Simulation summary

With SevenNet-0 (machine-learned potential), we obtain for the beryllium mercury telluride BeHg3Te4 (P-4m2) a volume of the unit cell of 260.8 Å³, a number of formula units Z of 1 and a volume per atom of 32.60 Å³.
With r2SCAN, we obtain for intermetallic NiPt (P2) a volume of the unit cell (12 atoms) of 159.4 Å³.
Calculations on the aluminum indium gallium antimonide AlInGa2Sb4 (P-42m) with PBEsol yield a volume of the unit cell of 241.5 Å³ and a number of formula units Z of 1.
Calculations on CoCuAl2 (P4/mmm) with EAM (force field) yield a volume of the unit cell of 53.45 Å³, a number of atoms in the cell of 4 and a volume per atom of 13.36 Å³.
With PBEsol, we obtain for intermetallic Ni6Mn5Fe (C2/m) (remark: doubtful) a volume of the unit cell of 256.9 Å³ and a number of atoms in the cell of 24.
Calculations on Mn11As2O16 (C2/m) with r²SCAN+U yield a volume of the unit cell (Z = 2) of 684.4 Å³.
Calculations on AlVO2(BO3) (Cc) with r²SCAN+U yield a volume of the unit cell of 278.4 Å³ and a number of atoms in the cell of 32.
With r2SCAN, we obtain for KGdPt4 (F-43m) a volume of the unit cell of 456.7 Å³ and a number of atoms in the cell of 24.